Q: What does r2SCAN give for orthorhombic Ba₂F₂GeS₃ (space group Pnma, #62)?
A: The electron effective mass along the a axis is 1.0 m0, the electron mass parallel to the c-axis is 2.5 m0 and the electron effective mass me* along the b direction is 16 m0.

Task: estimate the r2SCAN+rVV10 result for triclinic As₂BaF₁₂ (space group P1, #1).
Answer: conduction-band effective mass at 14° from the a axis 0.95 m0, conduction-band effective mass 32° off the ac-plane normal 0.97 m0 and electron effective mass in a direction tilted 40 degrees from the perpendicular to the ab plane 1.0 m0

Task: estimate the r2SCAN+rVV10 result for K2NaGaBr4 (space group P2/m).
Answer: electron effective mass me* along the b direction 0.41 m0, conduction-band effective mass at 8° from the c axis 0.58 m0 and electron eff. mass (8° off the (100) normal) 2.2 m0

Task: estimate the r2SCAN result for Li2CeSbS4 (space group Imma).
Answer: electron effective mass along the a axis 0.43 m0, electron mass parallel to the c-axis 1.1 m0 and electron effective mass me* along the b direction 1.9 m0

Task: estimate the r2SCAN result for K3TlCr2O8 (space group P-3m1).
Answer: me* in the ab plane 3.2 m0 and electron mass parallel to the c-axis 3.4 m0

Q: What does r2SCAN+rVV10 give for monoclinic Cd₃Cl₇Tl (space group C2/m, #12)?
A: The electron effective mass me* along the b direction is 0.45 m0, the electron effective mass in a direction tilted 4 degrees from the perpendicular to the ab plane is 0.68 m0 and the conduction-band effective mass at 4° from the a axis is 1.0 m0.

Q: What does r2SCAN+U give for monoclinic Ba₂F₁₀Mg₂Mn (space group C2/m, #12)?
A: The electron effective mass in a direction tilted 2 degrees from the perpendicular to the ab plane is 0.56 m0, the electron effective mass me* along the b direction is 0.57 m0 and the conduction-band effective mass at 2° from the a axis is 0.60 m0.

Q: What does r2SCAN+rVV10 give for monoclinic C₁₁H₁₂O₇S (space group P2₁/m, #11)?
A: The electron effective mass me* along the b direction is 1.4 m0 and the electron effective mass along the a axis is 1.8 m0.